Calculated properties

crystal; space group; system; method; result
hexagonal TaSc₃N₄; P6₃/mmc, No. 194; -; a learned potential, harmonic, on a structure that the potential relaxed and DFT didn't; "ratio of the lowest phonon gap's upper edge to its lower (1 if there is no gap) by a learned potential 1; zero-point energy by a learned potential 76.0 meV per atom; vibrational entropy at 298 K by a learned potential 116.0 J/(mol K)"
trigonal Zn₄CdTe₅; P3m1, No. 156; -; r2SCAN+rVV10; "isochoric heat capacity (50 K) 110 J/(mol K); isochoric heat capacity (100 K) 189 J/(mol K); isochoric heat capacity (200 K) 231 J/(mol K); isochoric heat capacity (298 K) 241 J/(mol K); isochoric heat capacity (600 K) 247 J/(mol K); isochoric heat capacity (1000 K) 249 J/(mol K)"
hexagonal In₈Co; P-62m, No. 189; -; DFT (r2SCAN); "cohesive energy 2.62 eV/atom; states at Fermi level 0.39 per eV per atom; unenhanced Sommerfeld coefficient 8.19 mJ/(mol K²); density 7.69 g/cm³"
monoclinic C₈H₅NiS₅; P2₁, No. 4; pressure: 6 GPa; PBEsol+DMFT; electronic heat capacity coefficient γ 13.47 mJ/(mol K²)
monoclinic BiAg₅S₆; C2/m, No. 12; -; DFT (r2SCAN); "energy above hull 70 meV/atom; cohesive energy 2.97 eV/atom; states at Fermi level 0.44 per eV per atom; unenhanced Sommerfeld coefficient 12.4 mJ/(mol K²); density 6.41 g/cm³; formation energy with spin-orbit coupling -0.080 eV/atom"
tetragonal Ag₂CoSc₃; P4/mmm, No. 123; (001) plane strained biaxially by +2.25%; PBEsol+DMFT; electronic heat capacity coefficient γ 14.028 mJ/(mol K²)
rhombohedral CuSr₂O₂Cl; R-3m, No. 166; -; a learned potential, harmonic, at constant volume, without any electrons' part, on a structure that the potential relaxed and DFT didn't; harmonic heat capacity at 298 K by a learned potential 130.8 J/(mol K)
tetragonal Eu₂BrClF₂; P4mm, No. 99; -; DFT (r2SCAN); "isochoric heat capacity (50 K) 51.6 J/(mol K); isochoric heat capacity (100 K) 99.0 J/(mol K); isochoric heat capacity (200 K) 132.0 J/(mol K); isochoric heat capacity (298 K) 141.0 J/(mol K); isochoric heat capacity (600 K) 147.6 J/(mol K); isochoric heat capacity (1000 K) 148.8 J/(mol K)"
rhombohedral GaPtSr₂; R3m, No. 160; -; r2SCAN+rVV10; "energy above hull 22 meV/atom; cohesive energy 3.97 eV/atom; states at Fermi level 0.85 per eV per atom; unenhanced Sommerfeld coefficient 8.04 mJ/(mol K²); density 5.49 g/cm³; formation energy with spin-orbit coupling -0.691 eV/atom"
CaSc2O4; Cmcm; -; a learned potential, harmonic, on a structure that the potential relaxed and DFT didn't; "ratio of the lowest phonon gap's upper edge to its lower (1 if there is no gap) by a learned potential 1; zero-point energy by a learned potential 67.5 meV per atom; vibrational entropy at 298 K by a learned potential 115.5 J/(mol K)"
CoPtGeSi; Pmc21; +5.4% shear strain between [001] and [100]; PBEsol+DMFT; electronic heat capacity coefficient γ 2.728 mJ/(mol K²)
Zr6FeAl2; P-62m; -; PBEsol+DMFT; electronic heat capacity coefficient γ 30.420 mJ/(mol K²)